Ge2N2O (space group Cmc21, #36), -1% uniaxial strain along [010]
functional: DFT-r2SCAN
E_strained − E_unstrained: 0.637 meV per atom
σ_uniaxial (tensile > 0): -1.478 GPa

Pd2NiSi4 (space group C2/m), -1.6% uniaxial strain along [100]
functional: MACE-MPA-0 (machine-learned potential)
E_strained − E_unstrained: 0.842 meV per atom
σ_uniaxial (tensile > 0): -1.103 GPa

L12 Pt3Sn, +1% biaxial strain in the (001) plane
functional: PET-OMat-S (machine-learned potential)
E_strained − E_unstrained: 1.873 meV per atom
average in-plane stress (σxx + σyy)/2 (tensile > 0): 1.756 GPa

NH4At (space group Imm2), +2% biaxial strain in the (001) plane
functional: PET-MAD-S 1.6 (machine-learned potential)
E_strained − E_unstrained: 0.737 meV per atom
average in-plane stress (σxx + σyy)/2 (tensile > 0): 0.314 GPa

Cd3ZnSTe3 (space group R3m, #160), -1.5% biaxial strain in the (11-20) plane
functional: PET-OMat-S+D3(BJ) (machine-learned potential)
E_strained − E_unstrained: 3.060 meV per atom
average in-plane stress (σxx + σyy)/2 (tensile > 0): -1.085 GPa

Ga2Al3P4As (space group Imm2), +1.2% biaxial strain in the (010) plane
functional: DFT (LDA)
E_strained − E_unstrained: 3.187 meV per atom
average in-plane stress (σxx + σyy)/2 (tensile > 0): 2.120 GPa

Fe6GaTl (space group P4/mmm, #123), +0.75% biaxial strain in the (001) plane
functional: DFT (LDA)
E_strained − E_unstrained: 0.550 meV per atom
average in-plane stress (σxx + σyy)/2 (tensile > 0): 0.969 GPa

FeNi4Zn3 (space group P4/mmm, #123), +2% biaxial strain in the (001) plane
functional: DFT-PBEsol
E_strained − E_unstrained: 2.664 meV per atom
average in-plane stress (σxx + σyy)/2 (tensile > 0): 2.103 GPa